At the HSE06 level, Rb5PtAs2 (#194) shows a maximum absolute local magnetic moment on Pt (atomic-sphere integration) of 0.29 Bohr magnetons and a maximum absolute local magnetic moment on As (atomic-sphere integration) of 0.13 Bohr magnetons. At the r²SCAN level, SrRh2Si (#59) shows a real permittivity ε′ at 633 nm of -0.76 and an Im(ε) at 633 nm of 16. According to r2SCAN+rVV10, Hg2Se5 (#5) (temperature: 300) has a c-axis lattice thermal conductivity at 300 K from the Boltzmann transport equation with r2SCAN of 0.79 W/mK. At the r²SCAN level, BaPt3GaSi (Cmcm) shows a main component Vzz of the EFG tensor at Ba of 3.12 ×10²¹ V/m², an absolute value of eQV_zz/h at the barium nucleus of 17.8 MHz, a highest ν_NQR(Ba) of 9.36 MHz, a main component Vzz of the EFG tensor at Ga of -7.09 ×10²¹ V/m² and a ηQ(Ga) of 0.73. According to r²SCAN, RbYMo2O8 (#164) has an E above hull of 28 meV atom⁻¹, a cohesive energy (E_coh) of 5.85 eV/atom and a ρ of 3.45 g/cm³. According to r2SCAN+rVV10, C36H24Cl4N2O8 (#2) has a main component Vzz of the EFG tensor at N of 2.53 ×10²¹ V/m², a ηQ(N) of 0.75, an absolute value of eQV_zz/h at the nitrogen nucleus of 1.25 MHz and a highest ν_NQR(N) of 1.17 MHz. According to r2SCAN+U+rVV10, LiTl2TiCl6 (#12) has a magnitude of the Ti spin magnetic moment with spin-orbit coupling of 0.82 Bohr magnetons. At the r2SCAN+rVV10 level, Tl2SrGeI6 (#146) shows an E above hull of 71 meV atom⁻¹, a cohesive energy (E_coh) of 2.85 eV/atom, a ρ of 5.18 g/cm³ and an energy of formation including the spin-orbit interaction of -0.859 eV/atom. At the r²SCAN level, Mn7Fe (Im-3m) shows a total magnetic moment per atom of 0.61 μB/atom. According to r²SCAN, Ti2NbGa3 (#65) has a mean imaginary part of the interband dielectric function from 800 to 2500 nm of 32. According to r2SCAN, against HSE06's band edges, a lead-on-titanium substitution (Pb(Ti)) in BaSr3Ti4O12 (#107) has a donor ionization energy ΔED from the conduction band edge of 3.13 eV, an acceptor ionization energy ΔEA from the valence band edge of 3.08 eV and a depth of the deepest CTL from the closest band edge of 0.26 eV. At the r²SCAN level, RbH3P2O6 (#2) (evaluated at temperature T = 300 K) shows a κ-weighted median phonon group velocity for transport along the least conductive direction of 1.1 km s⁻¹ and a median τph (heat carriers, lowest-κ direction) of 2.0 ps. According to rSCAN, Hf3ZrP4O2 (#38) has a near-Fermi-level density of states (DOS, window half-width ≈ 0.2 eV) of 0.136 states/eV per atom. At the r2SCAN with HSE06 band edges level, a film of crystalline WAlN2 on ZrO2, with 7 O/nm² at the interface (remark: a learned potential made the glass; doubtful) shows a p-type barrier height of 3.458 eV. At the r2SCAN+rVV10 level, caesium oxide (#164) shows an electron band mass of 0.40 m0. At the r2SCAN+SOC level, electrons as charge carriers in Ba3HfF10 (#63) (remark: The electrons are so heavy that they may hop rather than move in bands, which the calculation assumes) shows a Seebeck coefficient at 300 K and a carrier concentration of 1e+18 cm⁻³ of -683 uV/K, a Seebeck coefficient at 300 K and a carrier concentration of 1e+19 cm⁻³ of -485 uV/K, a Seebeck coefficient at 300 K and a carrier concentration of 1e+20 cm⁻³ of -288 uV/K and a Seebeck coefficient at 300 K and a carrier concentration of 1e+21 cm⁻³ of -100 uV/K. According to r²SCAN, MgCd3(SeO3)4 (P-1) has a G-modulus of 24.5 GPa, a modulus of elasticity in tension of 63.0 GPa, a lateral contraction ratio ν of 0.29, a ρ of 4.90 g/cm³, a bulk modulus of 48.4 GPa and an elastic anisotropy index Aᵁ of 0.26. At the r²SCAN level, BaHg5(11-21) (#191) (remark: perhaps lowered by a distortion) shows a surface formation energy of 0.30 J m⁻². According to r2SCAN+U, lanthanum chromate(V) (#141) has a bulk modulus of 114 GPa. According to r²SCAN, TmCuW2O8 (P2/c) (at 300 K) has a lattice thermal conductivity (kL) of 1.7 W/mK, a lattice thermal conductivity without isotope scattering of 1.7 W/mK, a lattice thermal conductivity at a grain size of 100 nm of 1.5 W/mK, a thermal diffusivity of the lattice of 0.65 mm²/s, a constant-volume heat capacity of 2.64 MJ/(m³ K) and a heat-capacity-weighted anharmonic phonon linewidth as a percentage of frequency of 4.0. At the r²SCAN level, La2YTaO7 (#63) shows a C11 of 186 GPa, a C12 of 93.3 GPa, a C13 of 104 GPa, a C22 of 280 GPa, a C23 of 120 GPa and a C33 of 298 GPa. At the r²SCAN level, Zr3Ir2Zn (#123) shows a density of states at the Fermi energy of 0.63 per eV per atom. According to r2SCAN+SOC, Bi2TiO5 (#15) has a r2SCAN+SOC band gap of 2.92 eV. According to G0W0+BSE, NaPtO6I (#149) has a lowest optically allowed excitonic transition energy of 3.082 eV.